First-principles data

DFT (r2SCAN) gives Os<sub>3</sub>Ti<sub>2</sub>Si (P-3m1) a magnetization M of 0.00 μB/atom.